Simulation summary

Calculations on AlInTe2 (#8) with HSE06 yield a d_min(In–first shell) of 3.239 Å and a largest In–ligand distance in the first coordination shell of 4.268 Å.